Calculations on Ca10(AsO4)6(CO3) in P1, No. 1 with r²SCAN yield an electrons per atom (filled shells, C 2p) of 1.4, a band centre from the valence band top (filled shells, C 2p) of -5.86 eV, an electrons per atom (filled shells, As 4s) of 0.5, a band centre from the valence band top (filled shells, As 4s) of -8.02 eV, an electrons per atom (filled shells, As 4p) of 1.2 and a band centre from the valence band top (filled shells, As 4p) of -4.56 eV.

Calculations on Mg5PtIn in P4/mmm with r²SCAN yield an electrons per atom (filled shells, Pt 5d) of 9.5, a band centre from the Fermi level (filled shells, Pt 5d) of -3.40 eV, an electrons per atom (filled shells, In 5s) of 1.7, a band centre from the Fermi level (filled shells, In 5s) of -5.59 eV, an electrons per atom (filled shells, In 5p) of 3.8 and a band centre from the Fermi level (filled shells, In 5p) of -2.20 eV.

Calculations on ScPt2Ga in I4/mmm with r²SCAN yield a volume of 15.8 Å³ per atom.

Calculations on scheelite-type scandium vanadate in I41/a, No. 88 with r2SCAN+D3(BJ) yield a lowest optical phonon at the zone centre (negative if imaginary) of 184.8 cm⁻¹, a mean electronic relative permittivity of 5.550, a long-wavelength refractive index (mean over directions) of 2.356 and a birefringence (extraordinary less ordinary index) of -0.162.

Calculations on Rb2SrUTe4 in P2/m with r2SCAN+rVV10 yield a net moment of 0.25 μB per atom.

With r2SCAN + spin-orbit coupling, we obtain for VNiPt6 in P4/mmm an orbital moments (spins along c, V) of 0.077 μB and an orbital moments (spins along a, V) of 0.076 μB.

Calculations on CaMg2Ag2 in I4/mmm, No. 139 with PET-OMat-S (machine-learned potential) yield a volume of 23.8 Å³ per atom.

With r²SCAN, we obtain for Na2MgHf2S6 in C2/m, No. 12 a shear modulus of 29.4 GPa, a Young's modulus of 72.4 GPa, a Poisson ratio of 0.23, a density of 4.31 g/cm³, a hydrostatic bulk modulus of 41.7 GPa and a universal anisotropy index of 1.0.